Computed values

We ran r²SCAN on rhombohedral sodium lithium cerium sulfide (Na4LiCe3S8) (space group R-3m) and found that its spin polarization P of the electric current is 100 %.